Calculated properties

At the PBEsol level, V5B6 in Cmmm shows a phonon-limited resistivity at 300 K along the best direction of 10.03 μΩ cm, a ratio of the highest to the lowest resistivity by direction of 1.42, a phonon-limited resistivity at 77 K by Ziman's formula of 0.40 μΩ cm, a rise of the phonon-limited resistivity with temperature at 300 K of 0.494 % per K, a Drude lifetime of the electrons at 300 K of 24.2 fs and a plasma energy in PBEsol of 4.22 eV.
According to r²SCAN, tetragonal intermetallic CaTiPd₆ in No. 123 has a phonon-limited resistivity at 300 K along the best direction of 21.07 μΩ cm.
At the PBEsol level, Heusler Pd₂ScSn in No. 225 shows a phonon-limited resistivity at 300 K along the best direction of 51.49 μΩ cm, a ratio of the highest to the lowest resistivity by direction of 1.00, a phonon-limited resistivity at 77 K by Ziman's formula of 11.71 μΩ cm, a rise of the phonon-limited resistivity with temperature at 300 K of 0.340 % per K, a Drude lifetime of the electrons at 300 K of 5.0 fs and a plasma energy in PBEsol of 4.37 eV.